Computed values

Q: What does r2SCAN+rVV10 give for Fm-3m Li2Se(110) on P4/nmm PrOBr(001)?
A: The work of interfacial separation is 0.36 J/m^2, the shortest nearest-neighbour distance across the interface is 2.57 Å and the potential step due to the interface dipole is 0.00 eV.